DFT results

When IrLaCa₃ [P4/mmm] is calculated with r2SCAN, the imaginary part of the interband dielectric function averaged over 800–2500 nm is 30.6, the average C_abs/V of a small sphere in water (λ = 700–1350 nm) is 7.7 μm² per μm³ and the average C_abs/V of a small sphere in water (λ = 400–700 nm) is 34.1 μm² per μm³.
When HfTi5C4 [Cm] is calculated with r2SCAN, the imaginary part of the interband dielectric function averaged over 800–2500 nm is 22.0, the average C_abs/V of a small sphere in water (λ = 700–1350 nm) is 5.9 μm² per μm³ and the average C_abs/V of a small sphere in water (λ = 400–700 nm) is 14.9 μm² per μm³.